EuZnAlO$_4$ (space group R3m, #160) by GGA-PBEsol → energy to lift an f electron into the empty bands, in the Hubbard-I limit 7.8 eV
Cs$_2$NaCeI$_6$ (space group Fm$\bar{3}$m, #225) by GGA-PBEsol → energy to lift an f electron into the empty bands, in the Hubbard-I limit 3.6 eV